MgCa4Te3S2 in #44
functional: SevenNet-l3i5+D3(BJ) (machine-learned potential)
volume of the unit cell (Z = 2): 531.4 Å³

SnGeO4 in #31
functional: SevenNet-0+D3(BJ) (machine-learned potential)
volume of the unit cell: 131.6 Å³
number of formula units Z: 2
volume per atom: 10.96 Å³

AlBe2Nb2 in #43
functional: r²SCAN
volume of the unit cell (40 atoms): 540.0 Å³

Cr2Cs2Sb2O7 in #12
functional: PBE+U
volume of the unit cell (26 atoms): 575.1 Å³

Ta3ScO9 in #15
functional: r2SCAN+rVV10
volume of the unit cell: 837.2 Å³
number of formula units Z: 4

ZrHfS2Te2 in #6
functional: optB88-vdW
volume of the unit cell: 162.5 Å³
number of formula units Z: 1

GaNi2Sb in #31
functional: PET-OMat-S (machine-learned potential)
volume of the unit cell: 123.3 Å³
number of formula units Z: 2

rock salt calcium sulphide
functional: B3LYP
volume of the unit cell: 190.7 Å³
number of atoms in the cell: 8